DFT results

Within PBE with ACBN0's U's, KSi2BS6 [P1] is found to have a site-averaged ACBN0 Hubbard correction U for the p manifold of the anion with the highest electronegativity of 4.5 eV.